DFT results

tetragonal Fe₉ZnGe₂ (space group I4/mmm, #139); PBEsol+DMFT at 600 K with a fixed double counting; magnetic-ion contribution to the states at the poorer edge of the DMFT gap (0 if there is no gap or a wide band sets it): 0.00 %; average long-lived magnetic moment of the Fe atoms from DMFT: 1.61 μB
Heusler Co2TiSn (space group Fm-3m), j: 0.4, double counting: fixed, bands: pbesol, kelvin: 600; PBEsol+DMFT at 600 K with J = 0.4 eV and a fixed double counting; magnetic-ion contribution to the states at the poorer edge of the DMFT gap (0 if there is no gap or a wide band sets it): 0.00 %
trigonal Li₂YFe₃Te₆ (space group P3̄1m, #162), double counting: fixed, bands: pbesol, kelvin: 600; PBEsol+DMFT at 600 K with a fixed double counting; magnetic-ion contribution to the states at the poorer edge of the DMFT gap (0 if there is no gap or a wide band sets it): 0.00 %; average long-lived magnetic moment of the Fe atoms from DMFT: 2.99 μB
tetragonal Co₉Al (space group P4/m, #83), double counting: fixed, bands: r2scan, kelvin: 600; r2SCAN+DMFT at 600 K with a fixed double counting; magnetic-ion contribution to the states at the poorer edge of the DMFT gap (0 if there is no gap or a wide band sets it): 0.00 %; average long-lived magnetic moment of the Co atoms from DMFT: 0.87 μB
hexagonal YCo₄Cu (space group P6̄m2, #187), double counting: fixed, bands: r2scan, kelvin: 600; r2SCAN+DMFT at 600 K with a fixed double counting; magnetic-ion contribution to the states at the poorer edge of the DMFT gap (0 if there is no gap or a wide band sets it): 0.00 %
tetragonal AcFe₂Ge₂ (space group I4/mmm, #139), double counting: fixed, bands: r2scan, kelvin: 600; r2SCAN+DMFT at 600 K with a fixed double counting; magnetic-ion contribution to the states at the poorer edge of the DMFT gap (0 if there is no gap or a wide band sets it): 0.00 %
tetragonal WFe₁₄Al (space group P4/mmm, #123); PBEsol+DMFT at 600 K with a fixed double counting; magnetic-ion contribution to the states at the poorer edge of the DMFT gap (0 if there is no gap or a wide band sets it): 0.00 %; average long-lived magnetic moment of the Fe atoms from DMFT: 1.66 μB
orthorhombic HoMnB₄ (space group Pbam, #55), double counting: fixed, kelvin: 600; PBEsol+DMFT at 600 K with a fixed double counting (remark: 4f levels left out); magnetic-ion contribution to the states at the poorer edge of the DMFT gap (0 if there is no gap or a wide band sets it): 0.00 %
hexagonal Mn₂AlC (space group P6₃/mmc, #194); PBEsol+DMFT at 600 K with a fixed double counting; magnetic-ion contribution to the states at the poorer edge of the DMFT gap (0 if there is no gap or a wide band sets it): 0.00 %
rhombohedral Ca₉Nb₇O₂₄ (space group R3̄, #148), double counting: following, bands: pbesol, kelvin: 600; PBEsol+DMFT at 600 K; magnetic-ion contribution to the states at the poorer edge of the DMFT gap (0 if there is no gap or a wide band sets it): 0.00 %
tetragonal KMn₂N₂ (space group I4/mmm, #139), double counting: following, kelvin: 600; r2SCAN+DMFT at 600 K; magnetic-ion contribution to the states at the poorer edge of the DMFT gap (0 if there is no gap or a wide band sets it): 0.00 %
orthorhombic Fe₁₄AlGe (space group Cmmm, #65); PBEsol+DMFT at 600 K with a fixed double counting; magnetic-ion contribution to the states at the poorer edge of the DMFT gap (0 if there is no gap or a wide band sets it): 0.00 %; average long-lived magnetic moment of the Fe atoms from DMFT: 1.69 μB
orthorhombic Ti₃C₂N (space group Immm, #71); r2SCAN+DMFT at 600 K with a fixed double counting; magnetic-ion contribution to the states at the poorer edge of the DMFT gap (0 if there is no gap or a wide band sets it): 0.00 %
orthorhombic La₂CoO₄; PBEsol+DMFT at 600 K; magnetic-ion contribution to the states at the poorer edge of the DMFT gap (0 if there is no gap or a wide band sets it): 0.00 %
Co2GaGe (space group P-6m2), double counting: fixed, bands: pbesol, kelvin: 600; PBEsol+DMFT at 600 K with a fixed double counting; magnetic-ion contribution to the states at the poorer edge of the DMFT gap (0 if there is no gap or a wide band sets it): 0.00 %
Fe2Be (space group I4/mcm); r2SCAN+DMFT at 600 K with a fixed double counting; magnetic-ion contribution to the states at the poorer edge of the DMFT gap (0 if there is no gap or a wide band sets it): 0.00 %